| formula | symmetry | system | method | result |
|---|---|---|---|---|
| MgHgS2 | P-4m2 | -2% biaxial strain in the (001) plane | DFT-PBEsol | frequency of the lowest Γ-point optical mode (negative values denote imaginary frequencies) 47.43 cm⁻¹; directionally averaged lattice thermal conductivity κ_L at 300 K 2.479 W/m-K; κ_L (⊥ c, 300 K) 3.029 W/m-K; lattice thermal conductivity parallel to c (300 K) 1.380 W/m-K; mean phonon thermal conductivity κ_ph at 300 K, excluding phonon-isotope scattering 2.502 W/m-K |
| hexagonal Cu2InGaO4 | #187 | uniaxial strain ∥ [0001]: +0.75% | DFT-PBE | frequency of the lowest Γ-point optical mode (negative values denote imaginary frequencies) 28.37 cm⁻¹ |
| gamma-TiAl | P4/mmm | -2% uniaxial strain along [100] | DFT-PBE | frequency of the lowest Γ-point optical mode (negative values denote imaginary frequencies) 260.2 cm⁻¹ |
| hexagonal PtGe (platinum monogermanide) | #194 | constrained to the PtSn lattice | PET-MAD-S 1.6 (machine-learned potential) | frequency of the lowest Γ-point optical mode (negative values denote imaginary frequencies) -29.35 cm⁻¹ |
| cristobalite-type BPO4 | I-4 | - | PET-OMAD-S (machine-learned potential) | frequency of the lowest Γ-point optical mode (negative values denote imaginary frequencies) 223.1 cm⁻¹; directionally averaged lattice thermal conductivity κ_L at 300 K 46.07 W/m-K; κ_L (⊥ c, 300 K) 49.04 W/m-K; lattice thermal conductivity parallel to c (300 K) 40.12 W/m-K; mean phonon thermal conductivity κ_ph at 300 K, excluding phonon-isotope scattering 46.27 W/m-K |
| trigonal CrTaNb4N6 | #156 | - | MACE-MPA-0 (machine-learned potential) | frequency of the lowest Γ-point optical mode (negative values denote imaginary frequencies) 47.30 cm⁻¹ |
| hexagonal ordered Mg0.5Zn0.5O | #187 | uniaxial strain ∥ [1-100]: +1% | DFT-PBEsol | frequency of the lowest Γ-point optical mode (negative values denote imaginary frequencies) 194.8 cm⁻¹ |
| trigonal NbMoN2 | #164 | - | DFT-PBE | frequency of the lowest Γ-point optical mode (negative values denote imaginary frequencies) 188.8 cm⁻¹ |
| orthorhombic MgAg2 | #63 | at p = 12 GPa | MACE-MPA-0 (machine-learned potential) | frequency of the lowest Γ-point optical mode (negative values denote imaginary frequencies) 62.94 cm⁻¹ |
| L12 ScGa3 | Pm-3m | -0.75% biaxial strain in the (111) plane | DFT-PBEsol | frequency of the lowest Γ-point optical mode (negative values denote imaginary frequencies) 132.3 cm⁻¹; ρ_ph(300 K) in the ab plane 12.06 uOhm cm; phonon-limited resistivity along the c axis at 300 K 11.79 uOhm cm; electronic MFP λ_e (T = 300 K) 8.651 nm |
| trigonal InGaAlP3 | #156 | - | GFN1-xTB (tight binding) | frequency of the lowest Γ-point optical mode (negative values denote imaginary frequencies) 50.46 cm⁻¹ |
| NaNGeO | R3m | - | DFT-PBEsol | frequency of the lowest Γ-point optical mode (negative values denote imaginary frequencies) 50.19 cm⁻¹ |
| Li2GeN2 | I4/mmm | - | PET-MAD-S 1.6 (machine-learned potential) | frequency of the lowest Γ-point optical mode (negative values denote imaginary frequencies) 187.1 cm⁻¹ |
| CuAu-type In0.5Ga0.5P | - | uniaxial strain ∥ [110]: +0.75% | GFN1-xTB (tight binding) | frequency of the lowest Γ-point optical mode (negative values denote imaginary frequencies) 69.47 cm⁻¹ |
| W7Ta | Pm-3 | - | DFT-PBEsol | frequency of the lowest Γ-point optical mode (negative values denote imaginary frequencies) 97.73 cm⁻¹; e-ph coupling constant 0.314; electronic MFP λ_e (T = 300 K) 7.932 nm |
| hexagonal ordered Ta0.5Nb0.5Si | #187 | - | DFT-PBEsol | frequency of the lowest Γ-point optical mode (negative values denote imaginary frequencies) 84.25 cm⁻¹ |
| cubic rubidium sulfide | - | - | DFT (LDA) | frequency of the lowest Γ-point optical mode (negative values denote imaginary frequencies) 86.09 cm⁻¹; ε_∞ (isotropic average) 3.382; isotropically averaged refractive index n(λ → ∞) 1.839; optical anisotropy Δn (n_e − n_o) 0.000 |
| L11 PtCu | - | uniaxial strain ∥ [0001]: +1.5% | DFT-PBEsol | frequency of the lowest Γ-point optical mode (negative values denote imaginary frequencies) 109.4 cm⁻¹; ρ_ph(300 K) in the ab plane 2.816 uOhm cm; phonon-limited resistivity along the c axis at 300 K 4.735 uOhm cm; e-ph coupling constant 0.147; electronic MFP λ_e (T = 300 K) 27.25 nm |
| B4 zinc oxide | - | uniaxial strain ∥ [1-100]: -0.8% | r2SCAN+D3(BJ)-ATM | frequency of the lowest Γ-point optical mode (negative values denote imaginary frequencies) 89.99 cm⁻¹ |
| AuCu3-type YPt3 | - | - | DFT-r2SCAN | frequency of the lowest Γ-point optical mode (negative values denote imaginary frequencies) 118.3 cm⁻¹; e-ph coupling constant 0.277; electronic MFP λ_e (T = 300 K) 11.40 nm |
| wurtzite AlN | P63mc | at 2 GPa | DFT-PBEsol | frequency of the lowest Γ-point optical mode (negative values denote imaginary frequencies) 235.7 cm⁻¹ |
| tetragonal Li2CaPbO4 | #121 | - | PET-OMAD-S (machine-learned potential) | frequency of the lowest Γ-point optical mode (negative values denote imaginary frequencies) 185.2 cm⁻¹ |
| monoclinic NbMo | #11 | - | PET-OMAD-S (machine-learned potential) | frequency of the lowest Γ-point optical mode (negative values denote imaginary frequencies) 166.0 cm⁻¹ |
| hexagonal TiWN2 | #187 | constrained to the HfWN2 lattice | DFT-PBEsol | frequency of the lowest Γ-point optical mode (negative values denote imaginary frequencies) 177.6 cm⁻¹ |
| rhombohedral MgPbSe2 | #166 | - | DFT-PBEsol | frequency of the lowest Γ-point optical mode (negative values denote imaginary frequencies) 66.71 cm⁻¹; directionally averaged lattice thermal conductivity κ_L at 300 K 1.644 W/m-K; κ_L (⊥ c, 300 K) 1.520 W/m-K; lattice thermal conductivity parallel to c (300 K) 1.891 W/m-K; mean phonon thermal conductivity κ_ph at 300 K, excluding phonon-isotope scattering 1.655 W/m-K |
| cubic Sn2SiO4 | #227 | - | DFT-PBEsol | frequency of the lowest Γ-point optical mode (negative values denote imaginary frequencies) -115.7 cm⁻¹ |
| PtAg | R-3m | on the lattice of PtCu | DFT-r2SCAN | frequency of the lowest Γ-point optical mode (negative values denote imaginary frequencies) 131.2 cm⁻¹ |
| trigonal BeZnSeTe | #156 | - | PET-MAD-S 1.6 (machine-learned potential) | frequency of the lowest Γ-point optical mode (negative values denote imaginary frequencies) 63.93 cm⁻¹; directionally averaged lattice thermal conductivity κ_L at 300 K 20.20 W/m-K; κ_L (⊥ c, 300 K) 21.68 W/m-K; lattice thermal conductivity parallel to c (300 K) 17.22 W/m-K; mean phonon thermal conductivity κ_ph at 300 K, excluding phonon-isotope scattering 21.91 W/m-K |
| tetragonal Na2HgSe2 | #139 | - | DFT-PBEsol | frequency of the lowest Γ-point optical mode (negative values denote imaginary frequencies) -31.65 cm⁻¹ |
| hcp hafnium | #194 | +6.75% shear deformation between [1-100] and [11-20] | DFT-r2SCAN | frequency of the lowest Γ-point optical mode (negative values denote imaginary frequencies) 84.90 cm⁻¹ |
| cubic LiMgPdCd | #216 | - | DFT-PBE | frequency of the lowest Γ-point optical mode (negative values denote imaginary frequencies) 125.8 cm⁻¹ |
| alpha-tin | #227 | ε_biax = -3% in the (001) plane | DFT-PBEsol | frequency of the lowest Γ-point optical mode (negative values denote imaginary frequencies) 189.1 cm⁻¹ |